Calculated properties

compound; space group; system; method; result
Cu2SiO3; Cmc21; -; DFT (r2SCAN); "shear modulus 27 GPa; Young's modulus 65 GPa"
Se3SiY4(100); I4/mmm; d_slab = 14.3 Å; r2SCAN+SOC; density of states within about 0.2 eV of the Fermi level 0.381 states/eV per atom
BaSSrTe; R3m; -; PET-MAD-S 1.6+D3(BJ) (machine-learned potential); lowest optical phonon at the zone centre (negative if imaginary) 84.56 cm⁻¹
zinc-blende CdSe; F-43m; (211) surface; r2SCAN+rVV10; surface energy 0.6 J/m2
Au2Zn3; Fdd2; -; r2SCAN+rVV10; "spin polarisation of the current, negative for the minority spin 0.00 %; root-mean-square Fermi velocity 9.82 10⁵ m/s; lowest plasma frequency of any direction 5.67 eV; resistivity times mean free path 14.4 10⁻¹⁶ Ω m²; resistivity times mean free path, along the best axis 12.6 10⁻¹⁶ Ω m²; resistivity times mean free path, along the worst axis 15.9 10⁻¹⁶ Ω m²"
Ce3Se8Tl3V; R-3m; -; r2SCAN+rVV10; "nearest neighbours (V–Se) 2.66 Å; nearest neighbours (Ce–Se) 2.91 Å; nearest neighbours (Tl–Se) 3.25 Å"
C18H18Cl2N2; P2_1/c; -; r2SCAN+rVV10; "energy above hull 238 meV/atom; cohesive energy 4.88 eV/atom; density 1.41 g/cm³"
La5Sn; C2/m; -; DFT (r2SCAN); "electrons per atom (filled shells, La 5d) 2.3; band centre from the Fermi level (filled shells, La 5d) -1.03 eV; electrons per atom (filled shells, La 4f) 0.1; band centre from the Fermi level (filled shells, La 4f) -0.69 eV; electrons per atom (filled shells, Sn 5s) 1.4; band centre from the Fermi level (filled shells, Sn 5s) -7.09 eV"